Simulation summary

When B27 TiSi is calculated with r2SCAN, the conventional cell volume (Z = 4) is 117.9 Å³ and the volume per atom is 14.74 Å³.
When K3La(AsO4)2 (P21) is calculated with r2SCAN, the conventional cell volume is 445.5 Å³, the number of formula units Z is 2 and the volume per atom is 15.91 Å³.
We ran LDA on monoclinic In2AlGaSSe3 (Cm) and found that its conventional cell volume is 401.1 Å³, its number of formula units Z is 2 and its volume per atom is 25.07 Å³.
We ran PBEsol on orthorhombic YVAl6 (Fmm2) and found that its conventional cell volume is 534.2 Å³, its number of atoms in the cell is 32 and its volume per atom is 16.69 Å³.
We ran r²SCAN+rVV10 on tetragonal Sn4BiSb5 (I4/mmm) and found that its conventional cell volume is 581.6 Å³, its number of atoms in the cell is 20 and its volume per atom is 29.08 Å³.
We ran HSE06 on orthorhombic BaMgS2 (Pmmn) and found that its conventional cell volume is 202.4 Å³ and its number of atoms in the cell is 8.
We ran r2SCAN on hexagonal Ta2N (P-31m) and found that its conventional cell volume is 119.4 Å³, its number of atoms in the cell is 9 and its volume per atom is 13.27 Å³.
When hexagonal LiBeAs (P63mc) is calculated with PET-OMAD-S (machine-learned potential), the conventional cell volume (Z = 2) is 79.10 Å³.
We ran r2SCAN on hexagonal ScMgGe (P-62m) and found that its conventional cell volume (9 atoms) is 176.6 Å³.
When cubic K2NiF6 (Fm-3m) is calculated with r2SCAN, the conventional cell volume (36 atoms) is 520.0 Å³ and the volume per atom is 14.44 Å³.
We ran LDA on CsCO3 (R-3c) and found that its conventional cell volume (hexagonal axes) is 623.3 Å³, its number of atoms in the cell is 30 and its volume per atom is 20.78 Å³.
We ran HSE06 on CsSnI3 (Pnma) and found that its conventional cell volume is 927.0 Å³ and its number of formula units Z is 4.